compound & space group & system & method & D(E) averaged from about 0.4 eV below to about 0.4 eV above E$_{F}$ [states/eV per atom] & strain energy [meV atom⁻¹] & direction-averaged in-plane stress σ$_{ip}$ (positive for tension) [GPa] \\
\hline
tungsten pentoxide & C2/c & (001)-plane biaxial strain: -3%, cell clamped out of plane & r²SCAN & 0.373 & 32.04 & -15.23 \\